HgCd4F10 in No. 166; r2SCAN shifted to the HSE06 gap; direct optical absorption onset E_onset at 1 μm⁻¹ 4.88 eV; computed energy difference ΔE (absorption onset minus band gap) 0.79 eV; direct optical absorption onset E_onset at 10 μm⁻¹ 5.67 eV; α_direct at λ = 589 nm 0.00 per μm; limiting efficiency of a 0.5-micrometre-thick solar cell based on the direct absorption spectrum 0.0 %
K3NdHo2S6 in C2/m; r2SCAN+rVV10 shifted to the HSE06 gap (remark: 4f levels left out); direct optical absorption onset E_onset at 1 μm⁻¹ 3.81 eV; computed energy difference ΔE (absorption onset minus band gap) 0.62 eV; direct optical absorption onset E_onset at 10 μm⁻¹ 3.93 eV; α_direct at λ = 589 nm 0.00 per μm; limiting efficiency of a 0.5-micrometre-thick solar cell based on the direct absorption spectrum 0.3 %
trichloroethane (C2H3Cl3) in No. 14; r2SCAN+rVV10 shifted to the HSE06 gap; direct optical absorption onset E_onset at 1 μm⁻¹ 6.71 eV; computed energy difference ΔE (absorption onset minus band gap) 0.10 eV; direct optical absorption onset E_onset at 10 μm⁻¹ 6.93 eV; α_direct at λ = 589 nm 0.00 per μm; limiting efficiency of a 0.5-micrometre-thick solar cell based on the direct absorption spectrum 0.0 %
Cs2RbSiF7 in Cmmm; r2SCAN shifted to the HSE06 gap; direct optical absorption onset E_onset at 1 μm⁻¹ 8.10 eV; computed energy difference ΔE (absorption onset minus band gap) 0.35 eV; direct optical absorption onset E_onset at 10 μm⁻¹ 9.71 eV; α_direct at λ = 589 nm 0.00 per μm; limiting efficiency of a 0.5-micrometre-thick solar cell based on the direct absorption spectrum 0.0 %
yttrium thiophosphate (YPS4) in No. 142; r2SCAN shifted to the HSE06 gap; direct optical absorption onset E_onset at 1 μm⁻¹ 3.27 eV; computed energy difference ΔE (absorption onset minus band gap) 0.07 eV; direct optical absorption onset E_onset at 10 μm⁻¹ 4.12 eV; α_direct at λ = 589 nm 0.00 per μm; limiting efficiency of a 0.5-micrometre-thick solar cell based on the direct absorption spectrum 2.2 %
Li3(TeO3)(OH) in No. 11; r2SCAN+rVV10 shifted to the HSE06 gap; direct optical absorption onset E_onset at 1 μm⁻¹ 5.21 eV; computed energy difference ΔE (absorption onset minus band gap) 0.20 eV; direct optical absorption onset E_onset at 10 μm⁻¹ 5.38 eV; α_direct at λ = 589 nm 0.00 per μm; limiting efficiency of a 0.5-micrometre-thick solar cell based on the direct absorption spectrum 0.0 %
tin(II) carbonate (SnCO3) in No. 62; r2SCAN shifted to the HSE06 gap; direct optical absorption onset E_onset at 1 μm⁻¹ 4.44 eV; computed energy difference ΔE (absorption onset minus band gap) 0.74 eV; direct optical absorption onset E_onset at 10 μm⁻¹ 4.45 eV; α_direct at λ = 589 nm 0.00 per μm; limiting efficiency of a 0.5-micrometre-thick solar cell based on the direct absorption spectrum 0.0 %
Na2TlSbBr6 in No. 146; r2SCAN shifted to the HSE06 gap+SOC; direct optical absorption onset E_onset at 1 μm⁻¹ 2.89 eV; computed energy difference ΔE (absorption onset minus band gap) 0.04 eV; direct optical absorption onset E_onset at 10 μm⁻¹ 3.34 eV; α_direct at λ = 589 nm 0.00 per μm; limiting efficiency of a 0.5-micrometre-thick solar cell based on the direct absorption spectrum 5.5 %
CaV2(HPO4)(PO4)2 in No. 14; r2SCAN+U shifted to the HSE06 gap; direct optical absorption onset E_onset at 1 μm⁻¹ 2.93 eV; computed energy difference ΔE (absorption onset minus band gap) 0.06 eV; α_direct at λ = 589 nm 0.00 per μm; limiting efficiency of a 0.5-micrometre-thick solar cell based on the direct absorption spectrum 2.9 %
LiMnF5 in No. 59; r2SCAN+U shifted to the HSE06 gap; direct optical absorption onset E_onset at 1 μm⁻¹ 4.48 eV; computed energy difference ΔE (absorption onset minus band gap) 0.72 eV; direct optical absorption onset E_onset at 10 μm⁻¹ 4.99 eV; α_direct at λ = 589 nm 0.00 per μm; limiting efficiency of a 0.5-micrometre-thick solar cell based on the direct absorption spectrum 0.0 %
Mn5TiO12 in No. 12; r2SCAN+U+rVV10 shifted to the HSE06 gap; direct optical absorption onset E_onset at 1 μm⁻¹ 3.51 eV; computed energy difference ΔE (absorption onset minus band gap) 0.29 eV; direct optical absorption onset E_onset at 10 μm⁻¹ 3.72 eV; α_direct at λ = 589 nm 0.00 per μm; limiting efficiency of a 0.5-micrometre-thick solar cell based on the direct absorption spectrum 1.1 %
KVTeO5 in No. 14; r2SCAN shifted to the HSE06 gap; direct optical absorption onset E_onset at 1 μm⁻¹ 4.54 eV; computed energy difference ΔE (absorption onset minus band gap) 0.00 eV; direct optical absorption onset E_onset at 10 μm⁻¹ 4.64 eV; α_direct at λ = 589 nm 0.00 per μm; limiting efficiency of a 0.5-micrometre-thick solar cell based on the direct absorption spectrum 0.0 %
ScCr2VO6 in No. 146; r2SCAN+U shifted to the HSE06 gap; direct optical absorption onset E_onset at 1 μm⁻¹ 3.12 eV; computed energy difference ΔE (absorption onset minus band gap) 0.01 eV; direct optical absorption onset E_onset at 10 μm⁻¹ 3.97 eV; α_direct at λ = 589 nm 0.00 per μm; limiting efficiency of a 0.5-micrometre-thick solar cell based on the direct absorption spectrum 2.2 %
C6H12N2O6P2Zn2 in No. 14; r2SCAN+rVV10 shifted to the HSE06 gap; direct optical absorption onset E_onset at 1 μm⁻¹ 7.07 eV; computed energy difference ΔE (absorption onset minus band gap) 0.01 eV; direct optical absorption onset E_onset at 10 μm⁻¹ 7.26 eV; α_direct at λ = 589 nm 0.00 per μm; limiting efficiency of a 0.5-micrometre-thick solar cell based on the direct absorption spectrum 0.0 %
C10H2Ag4O8 in No. 14; r2SCAN+rVV10 shifted to the HSE06 gap; direct optical absorption onset E_onset at 1 μm⁻¹ 3.49 eV; computed energy difference ΔE (absorption onset minus band gap) 0.12 eV; direct optical absorption onset E_onset at 10 μm⁻¹ 3.59 eV; α_direct at λ = 589 nm 0.00 per μm; limiting efficiency of a 0.5-micrometre-thick solar cell based on the direct absorption spectrum 1.3 %
hexagonal CsNiF3 in P63/mmc; r2SCAN+U shifted to the HSE06 gap; direct optical absorption onset E_onset at 1 μm⁻¹ 6.36 eV; computed energy difference ΔE (absorption onset minus band gap) 0.18 eV; direct optical absorption onset E_onset at 10 μm⁻¹ 7.84 eV; α_direct at λ = 589 nm 0.00 per μm; limiting efficiency of a 0.5-micrometre-thick solar cell based on the direct absorption spectrum 0.0 %
CaV2O6 in P-31m; r2SCAN shifted to the HSE06 gap; direct optical absorption onset E_onset at 1 μm⁻¹ 3.22 eV; computed energy difference ΔE (absorption onset minus band gap) 0.13 eV; direct optical absorption onset E_onset at 10 μm⁻¹ 3.31 eV; α_direct at λ = 589 nm 0.00 per μm; limiting efficiency of a 0.5-micrometre-thick solar cell based on the direct absorption spectrum 2.6 %
RbLiSO3·2H2O in No. 8; r2SCAN shifted to the HSE06 gap; direct optical absorption onset E_onset at 1 μm⁻¹ 6.67 eV; computed energy difference ΔE (absorption onset minus band gap) 0.49 eV; direct optical absorption onset E_onset at 10 μm⁻¹ 6.74 eV; α_direct at λ = 589 nm 0.00 per μm; limiting efficiency of a 0.5-micrometre-thick solar cell based on the direct absorption spectrum 0.0 %
ReCO4N3H6 in P-1; r2SCAN+rVV10 shifted to the HSE06 gap; direct optical absorption onset E_onset at 1 μm⁻¹ 5.09 eV; computed energy difference ΔE (absorption onset minus band gap) 0.06 eV; direct optical absorption onset E_onset at 10 μm⁻¹ 5.87 eV; α_direct at λ = 589 nm 0.00 per μm; limiting efficiency of a 0.5-micrometre-thick solar cell based on the direct absorption spectrum 0.0 %
Cs2MgTe2 in No. 72; r2SCAN+rVV10 shifted to the HSE06 gap; direct optical absorption onset E_onset at 1 μm⁻¹ 3.45 eV; computed energy difference ΔE (absorption onset minus band gap) 0.33 eV; direct optical absorption onset E_onset at 10 μm⁻¹ 3.90 eV; α_direct at λ = 589 nm 0.00 per μm; limiting efficiency of a 0.5-micrometre-thick solar cell based on the direct absorption spectrum 1.4 %
C2H4LiNaO5 in No. 2; r2SCAN+rVV10 shifted to the HSE06 gap; direct optical absorption onset E_onset at 1 μm⁻¹ 6.67 eV; computed energy difference ΔE (absorption onset minus band gap) 0.13 eV; direct optical absorption onset E_onset at 10 μm⁻¹ 7.44 eV; α_direct at λ = 589 nm 0.00 per μm; limiting efficiency of a 0.5-micrometre-thick solar cell based on the direct absorption spectrum 0.0 %
RbCaAlS3 in No. 63; r2SCAN+rVV10 shifted to the HSE06 gap; direct optical absorption onset E_onset at 1 μm⁻¹ 4.22 eV; computed energy difference ΔE (absorption onset minus band gap) 0.60 eV; direct optical absorption onset E_onset at 10 μm⁻¹ 5.13 eV; α_direct at λ = 589 nm 0.00 per μm; limiting efficiency of a 0.5-micrometre-thick solar cell based on the direct absorption spectrum 0.2 %
C11H14BCoF4 in Cc; r2SCAN+rVV10 shifted to the HSE06 gap; direct optical absorption onset E_onset at 1 μm⁻¹ 4.15 eV; computed energy difference ΔE (absorption onset minus band gap) 0.09 eV; direct optical absorption onset E_onset at 10 μm⁻¹ 4.40 eV; α_direct at λ = 589 nm 0.00 per μm; limiting efficiency of a 0.5-micrometre-thick solar cell based on the direct absorption spectrum 0.0 %
InGaThCl6 in P-31c; r2SCAN+rVV10 shifted to the HSE06 gap; direct optical absorption onset E_onset at 1 μm⁻¹ 4.57 eV; computed energy difference ΔE (absorption onset minus band gap) 0.33 eV; direct optical absorption onset E_onset at 10 μm⁻¹ 4.85 eV; α_direct at λ = 589 nm 0.00 per μm; limiting efficiency of a 0.5-micrometre-thick solar cell based on the direct absorption spectrum 0.0 %
RbLiBi2Mo4O16 in C2/c; r2SCAN shifted to the HSE06 gap; direct optical absorption onset E_onset at 1 μm⁻¹ 3.97 eV; computed energy difference ΔE (absorption onset minus band gap) 0.01 eV; direct optical absorption onset E_onset at 10 μm⁻¹ 4.00 eV; α_direct at λ = 589 nm 0.00 per μm; limiting efficiency of a 0.5-micrometre-thick solar cell based on the direct absorption spectrum 0.0 %
CsPbScF6 in No. 149; r2SCAN shifted to the HSE06 gap+SOC; direct optical absorption onset E_onset at 1 μm⁻¹ 5.87 eV; computed energy difference ΔE (absorption onset minus band gap) 0.10 eV; direct optical absorption onset E_onset at 10 μm⁻¹ 5.88 eV; α_direct at λ = 589 nm 0.00 per μm; limiting efficiency of a 0.5-micrometre-thick solar cell based on the direct absorption spectrum 0.0 %
KBeP3O9 in No. 19; r2SCAN shifted to the HSE06 gap; direct optical absorption onset E_onset at 1 μm⁻¹ 8.19 eV; computed energy difference ΔE (absorption onset minus band gap) 0.61 eV; direct optical absorption onset E_onset at 10 μm⁻¹ 9.57 eV; α_direct at λ = 589 nm 0.00 per μm; limiting efficiency of a 0.5-micrometre-thick solar cell based on the direct absorption spectrum 0.0 %
CsMgPdF5 in No. 74; r2SCAN shifted to the HSE06 gap; direct optical absorption onset E_onset at 1 μm⁻¹ 4.42 eV; computed energy difference ΔE (absorption onset minus band gap) 1.30 eV; direct optical absorption onset E_onset at 10 μm⁻¹ 7.11 eV; α_direct at λ = 589 nm 0.00 per μm; limiting efficiency of a 0.5-micrometre-thick solar cell based on the direct absorption spectrum 0.8 %
CdIn2F8 in No. 12; r2SCAN shifted to the HSE06 gap; direct optical absorption onset E_onset at 1 μm⁻¹ 6.08 eV; computed energy difference ΔE (absorption onset minus band gap) 0.49 eV; direct optical absorption onset E_onset at 10 μm⁻¹ 7.00 eV; α_direct at λ = 589 nm 0.00 per μm; limiting efficiency of a 0.5-micrometre-thick solar cell based on the direct absorption spectrum 0.0 %
AuBO3 in P21/c; r2SCAN+rVV10 shifted to the HSE06 gap; direct optical absorption onset E_onset at 1 μm⁻¹ 2.87 eV; computed energy difference ΔE (absorption onset minus band gap) 0.18 eV; direct optical absorption onset E_onset at 10 μm⁻¹ 3.00 eV; α_direct at λ = 589 nm 0.00 per μm; limiting efficiency of a 0.5-micrometre-thick solar cell based on the direct absorption spectrum 5.6 %
Cu2C5NH4SCl in Pc; r2SCAN shifted to the HSE06 gap; direct optical absorption onset E_onset at 1 μm⁻¹ 3.02 eV; computed energy difference ΔE (absorption onset minus band gap) 0.43 eV; direct optical absorption onset E_onset at 10 μm⁻¹ 3.10 eV; α_direct at λ = 589 nm 0.00 per μm; limiting efficiency of a 0.5-micrometre-thick solar cell based on the direct absorption spectrum 3.6 %
MnBC5O5Cl2 in Fdd2; r2SCAN+U+rVV10 shifted to the HSE06 gap; direct optical absorption onset E_onset at 1 μm⁻¹ 5.03 eV; computed energy difference ΔE (absorption onset minus band gap) 0.06 eV; direct optical absorption onset E_onset at 10 μm⁻¹ 5.11 eV; α_direct at λ = 589 nm 0.00 per μm; limiting efficiency of a 0.5-micrometre-thick solar cell based on the direct absorption spectrum 0.0 %